Calculated properties

Within r2SCAN+rVV10, a film of trigonal Sc2C(0001) on face-centered cubic Pt(111), coincidence cell 2 is found to have an ideal work of separation of 5.26 J m-2, a shortest interatomic distance across the interface of 2.56 Å and a junction contact potential of -1.67 eV.

Within DFT (r2SCAN), Sc2RuIn in P4/mmm, tetragonal (at 1.5 GPa) (remark: without LO-TO splitting) is found to have a top zone-centre optical mode of 303 cm^-1.

Y6Rh5Pd in Cmmm, orthorhombic was studied in DFT (r2SCAN), where its unscreened free-carrier plasma energy ħω_p equals 4.08 eV, its lowest unscreened intraband plasma energy over electric-field directions equals 3.77 eV, its energy of the lowest plasmon mode equals 11.30 eV, its localized surface plasmon resonance quality factor −ε_1/ε_2 at 633 nm equals 0.60, its solar absorptance of an opaque sample equals 40 % and its daylight transmittance of a 10 nm film equals 47 %.

AuSb2F12 in P-1 was studied in r2SCAN+rVV10 and HSE06, where its static dielectric constant equals 5.

Ta7Ir in I4/mmm, tetragonal was studied in mBEEF, where its atomic volume equals 17 Å^3/atom.

Sc2Zr5Al in Amm2, orthorhombic was studied in DFT (r2SCAN), where its closest Zr–Al contact distance equals 3.08 Å, its closest Zr–Zr contact distance equals 3.08 Å and its closest Sc–Zr contact distance equals 3.09 Å.

Within DFT (r2SCAN), Sc5Mg2Pd2Au in P4/mbm, tetragonal is found to have an ε′(633 nm) of -6.1 and an imaginary part of the dielectric constant at a wavelength of 633 nm of 17.

V8Al4CN3 in P-3m1, trigonal was studied in DFT (r2SCAN), where its V 3d projected DOS at the Fermi level (states/eV per V atom) equals 1.00, its Al 3p projected DOS at the Fermi level (states/eV per Al atom) equals 0.082, its C 2p projected DOS at the Fermi level (states/eV per C atom) equals 0.047 and its N 2p projected DOS at the Fermi level (states/eV per N atom) equals 0.077.

Ca3MgSc3Se8 in R-3m, rhombohedral was studied in DFT (r2SCAN), where its unscreened free-carrier plasma energy ħω_p equals 2.29 eV, its lowest unscreened intraband plasma energy over electric-field directions equals 2.12 eV, its energy of the lowest plasmon mode equals 0.87 eV, its photon-energy span of the clear window above the plasmon equals 0.05 eV, its solar absorptance of an opaque sample equals 78 % and its daylight transmittance of a 10 nm film equals 85 %.

Within r2SCAN with HSE06 band edges, the Mg_Cu defect in Cu2AlBS4 in I-4, tetragonal (site 2c at 0 0.5 0.25) (remark: further charges may be stable) is found to have a ZPL energy for hole capture by the -1 charge state of 2.70 eV, an E_rel (h⁺ capture at q = -1) of 0.51 eV, an avg. phonon energy (h⁺ capture at q = -1) of 33 meV, a classical barrier for nonradiative hole capture in charge state -1 of 2.38 eV, a free-to-bound emission peak (radiative hole capture, initial q = -1) of 2.19 eV and a free-to-bound emission linewidth at 300 K (hole capture in charge state -1) of 0.40 eV.

Within r2SCAN+rVV10, ordered Sn0.5Ge0.5Te in R3m, rhombohedral is found to have a phonon band center of 97 cm^-1, a Debye temperature θ_D from the average phonon frequency of 187 K, a largest gap in the phonon spectrum of 25 cm^-1, a vibrational zero-point energy of 18.1 meV/atom and a constant-volume specific heat (Cv, 298 K) of 0.219 J/g·K.

Within DFT (r2SCAN), Ru2AlGe in Pmma, orthorhombic is found to have an absorption cross section per unit volume of a small sphere in water from 400 to 700 nm of 11 μm²/μm³ and an absorption cross section per unit volume of a small sphere in water from 700 to 1350 nm of 14 μm²/μm³.

Within DFT-LDA, Ba2ZrPtO6 in Fm-3m, cubic is found to have an E_f of -2.8 eV atom⁻¹.

Within r2SCAN+U, InMoO4 (010) in Cmmm, orthorhombic (O termination above InMoO2) is found to have a surface energy σ of 0.7 J m-2.

Within r2SCAN+rVV10, KPt2Te3 in R-3m, rhombohedral is found to have an EFG V_zz (K) of -1.17 ×10²¹ V/m², a η of the EFG at K of 0.00, a magnitude of the K quadrupole coupling constant of 1.71 MHz, a maximum potassium nuclear quadrupole resonance (NQR) frequency of 0.856 MHz, an EFG V_zz (Te) of -15.4 ×10²¹ V/m² and a η of the EFG at Te of 0.17.

Ca4IrBi in C2/c, monoclinic was studied in DFT (r2SCAN), where its net spin magnetisation including spin-orbit coupling equals 0.24 μB per formula unit.

YSc2Mg6 in P6/mmm, hexagonal was studied in DFT (r2SCAN), where its hyperbolic bandwidth equals 0.00 eV and its mean imaginary part of the interband dielectric function from 800 to 2500 nm equals 37.

Within r2SCAN+rVV10, Co substituting for S (site 1 of 3) in HfS3 in P21/m (1 in 24) (remark: doubtful: it includes the strain energy of another functional's geometry) is found to have an energy of substitution of 1.8 eV.

Cd2MnI5Cl in Cm, monoclinic was studied in DSH, where its calculated energy gap equals 3.9 eV.

Within PBEsol+DMFT, FeIn2 in Fddd, orthorhombic (on the lattice of OsIn2) is found to have a calculated energy gap of 0.0 eV.

LiBa3RuO6 in R-3c was studied in DFT (r2SCAN), where its conduction-band effective mass equals 11.00 m0.

Within DFT (r2SCAN), Fr2TlRhF6 in Fm-3m is found to have a closest Rh–F contact distance of 2.00 Å, a closest Tl–F contact distance of 2.66 Å and a closest Fr–F contact distance of 3.31 Å.

Within SevenNet-l3i5 (machine-learned potential), NaOsF6 in R-3m, rhombohedral is found to have a softest optical mode frequency at q = 0 (negative if unstable) of -84.05 cm^-1.

CaY2Te4 in C2/m, monoclinic was studied in hybrid DFT (HSE06), where its calculated energy gap equals 1.5 eV.

N-type carriers in CdPo in F-43m, cubic was studied in HSE06 + SOC, where its thermoelectric power (TEP) at 900 K with doping of 1e+18 per cubic centimetre equals -54 uV/K and its thermoelectric power (TEP) at 900 K with doping of 1e+19 per cubic centimetre equals -84 uV/K.

Within r2SCAN+U, Ag2FeNpO6 in C2/m, monoclinic is found to have an EFG V_zz (Ag) of -3.81 ×10²¹ V/m², a η of the EFG at Ag of 0.34, an EFG V_zz (Fe) of 0.48 ×10²¹ V/m² and a η of the EFG at Fe of 0.66.

Within DFT (r2SCAN), Sc5RhAl4 in P4/mmm is found to have a plasma frequency of 3.41 eV, a root mean square (RMS) electron velocity on the Fermi surface of 4.47 ×10⁵ m/s, a bulk resistivity × electron mean free path of 20.2 ×10⁻¹⁶ Ω m², a lowest free-carrier plasma energy of 2.62 eV, an ω_p,max of 3.75 eV and a resistivity × MFP along the best axis of 16.8 ×10⁻¹⁶ Ω m².

Within DFT (PBEsol), InS in Pnnm, orthorhombic is found to have a static dielectric constant of 19.

The N_Zn defect in cation-ordered wurtzite Zn3WN4 (site 4b at 0.25 0.33 0.5, in equilibrium with the phases into which the crystal would decompose) was studied in r2SCAN with HSE06 band edges, where its defect formation energy at mid-gap equals 6.15 eV.

The F_O–Va_O pair in β-Ga2O3 in C2/m, monoclinic was studied in DFT (r2SCAN), where its metastable transition level ε(3+/2+) measured from the VBM equals 1.89 eV and its metastable transition level ε(2+/+) measured from the VBM equals 0.72 eV.

Mg2WSe4 in Cm, monoclinic was studied in r2SCAN+rVV10, where its calculated energy gap equals 1.5 eV.

An isolated Sn solute atom in EuCdPb in P6_3mc, hexagonal was studied in DFT (r2SCAN) (remark: it replaces Pb; with a chemical potential of -0.78 eV for the replaced atom), where its solution energy referenced to the solute's elemental chemical potential equals -1.00 eV.